SnGe2S5 (P41212) by PBEsol -> formation enthalpy -0.34 eV/atom
Sr₃Tc₂O₇ (#139) by r²SCAN -> net spin moment 0.00 Bohr magnetons per atom
Zr3TiFe4H4 (Fmm2) by PET-OMat-S (machine-learned potential) -> Voigt–Reuss–Hill shear modulus 51.50 GPa, isotropic Young's modulus in the Voigt–Reuss–Hill (VRH) scheme 136.8 GPa, highest Γ-point phonon frequency of the simulation cell 1152 1/cm, mixing enthalpy with respect to Pmma TiFeH and Pmma ZrFeH 17.31 meV/atom, VRH Poisson's ratio 0.328, longitudinal wave speed cL in a polycrystal 5.377 km/s
C₆H₇BrClN (#29) by r2SCAN+rVV10 -> C 2p orbital occupancy per atom 2.8, C 2p-band center vs. VBM (occupied states) -4.45 eV, H 1s orbital occupancy per atom 0.6, H 1s-band center vs. VBM (occupied states) -6.10 eV, N 2p orbital occupancy per atom 3.9, N 2p-band center vs. VBM (occupied states) -7.79 eV
Pb₅SSe₂Te₂ (#160) by r²SCAN -> harmonic mean of the directional hole effective masses 0.154 mₑ
Ba4Ga(CN2)N3 (P21/c) by r²SCAN -> formation enthalpy -0.81 eV/atom
PbTh(PO₄)₂ (#2) by r2SCAN shifted to the HSE06 gap+SOC -> n∞ 1.87, electronic contribution to the dielectric constant 3.51, index of refraction n for 589 nm light 1.90, long-wavelength refractive-index anisotropy 0.038, birefringence at 589 nm 0.039, constringence 49
Sc₂Ni₄Pd₂B (#123) by r²SCAN -> C11 280 GPa, C12 112 GPa, C13 125 GPa, C33 247 GPa, C44 47.0 GPa, C66 44.9 GPa
HfPt₄Se₉Te (#156), +0.8% (0001) biaxial strain by r2SCAN+rVV10+SOC -> average DOS within approximately ±0.4 eV of the Fermi level 0.238 states/eV per atom, total energy per atom referenced to zero strain 1.439 meV/atom, avg. in-plane stress (+ = tension) 1.264 GPa
MnIn2Se2S2 (C2) by r2SCAN+rVV10 and PBEsol+U -> C11 72.8 GPa, C12 30.9 GPa, C13 12.3 GPa, C22 49.5 GPa, C23 27.5 GPa, C33 54.8 GPa
Cu3MnS4 (I-42m) by r²SCAN -> net spin moment 0.25 Bohr magnetons per atom
Hg3Zn2Te5 (I-4m2), -1.2% uniaxial strain along [001] by r2SCAN+D3(BJ) -> total energy per atom referenced to zero strain 0.412 meV/atom, applied uniaxial stress (σ > 0 for tension) -0.337 GPa
Zr2FeRu (P4/mmm) by r²SCAN -> formation enthalpy -0.37 eV/atom
MgZnSSe (P-4m2), +2% biaxial strain in the (001) plane by HSE06 -> calculated minimum direct energy gap 3.154 eV
Ca₂Co₁₂Si₇ (#174) by r²SCAN -> formation enthalpy -0.35 eV/atom
Ti4C3Bi (R-3m), (11-20) surface, 6.3 Å film by HSE06 (remark: doubtful: it includes the strain energy of another functional's geometry) -> surface formation energy 2.35 J/m2